First-principles data

| compound | symmetry | case | method | result | experiment |
|---|---|---|---|---|---|
| BaMgAg2V2O8 | P-3 | +0.75% uniaxial strain along [1-100] | HSE12s | lowest optical phonon at the zone centre (negative if imaginary) 43.20 cm⁻¹ | - |
| Mo2Si | P-31m | - | r2SCAN | lowest optical phonon at the zone centre (negative if imaginary) 11.95 cm⁻¹ | - |
| PdRu7Si4 | I-42m | - | PET-OMat-S (machine-learned potential) | lowest optical phonon at the zone centre (negative if imaginary) 108.5 cm⁻¹ | - |
| HfZr4 | Immm | under biaxial strain of +2% in the (010) plane, other dimensions fixed | HSE06 | lowest optical phonon at the zone centre (negative if imaginary) 52.72 cm⁻¹ | - |
| MgCdHg2Se4 | I-42m | ε_[100] = +0.8%, uniaxial | PET-OMAD-S+D3(BJ) (machine-learned potential) | lowest optical phonon at the zone centre (negative if imaginary) 14.30 cm⁻¹ | - |
| anticotunnite Li2S | - | (100) in-plane biaxial strain of -1.5% | r2SCAN | lowest optical phonon at the zone centre (negative if imaginary) 95.71 cm⁻¹; mean electronic relative permittivity 4.117; long-wavelength refractive index (mean over directions) 2.029 | - |
| Nb4Co3Ni3Ti2 | Pm | - | PET-OMat-S (machine-learned potential) | lowest optical phonon at the zone centre (negative if imaginary) 28.19 cm⁻¹ | - |
| Ti3Ni2Ga | P4/mmm | - | MACE-MPA-0 (machine-learned potential) | lowest optical phonon at the zone centre (negative if imaginary) 74.30 cm⁻¹ | - |
| Ga4AsPSb2 | I-4 | +0.5% uniaxial strain along [100] | r2SCAN | lowest optical phonon at the zone centre (negative if imaginary) 71.80 cm⁻¹ | - |
| rock-salt ZnO | Fm-3m | -1.5% [111] uniaxial strain, lateral dimensions fixed | r2SCAN | lowest optical phonon at the zone centre (negative if imaginary) 252.6 cm⁻¹; mean electronic relative permittivity 4.726; long-wavelength refractive index (mean over directions) 2.174; birefringence (extraordinary less ordinary index) -0.012 | unstrained ZnO (P63mc): electronic permittivity = 3.76, refractive index = 2 (visible); unstrained ZnO (hexagonal, P63mc): size of the birefringence = 0.016 (at 589 nm) |
| CdSc4P4S | R3m | - | r2SCAN | lowest optical phonon at the zone centre (negative if imaginary) 30.11 cm⁻¹ | - |
| Sr6PtAg | Amm2 | - | PBEsol | lowest optical phonon at the zone centre (negative if imaginary) 37.88 cm⁻¹ | - |
| BaOsF6 | R-3m | - | SevenNet-l3i5+D3(BJ) (machine-learned potential) | lowest optical phonon at the zone centre (negative if imaginary) -52.54 cm⁻¹ | - |
| ScTeH | P-6m2 | - | PBE0 | lowest optical phonon at the zone centre (negative if imaginary) 212.4 cm⁻¹ | - |
| delafossite CuInO2 | - | +3.6% [11-20]/[1-100] shear strain | HISS | lowest optical phonon at the zone centre (negative if imaginary) 127.9 cm⁻¹ | - |
| SnGe3Si6 | R3m | - | r2SCAN | lowest optical phonon at the zone centre (negative if imaginary) 51.39 cm⁻¹ | - |